First-principles data

When CuPd2Li [Fm-3m, No. 225] is calculated with PBE, the conventional cell volume is 216.7 Å³ and the number of atoms in the cell is 16.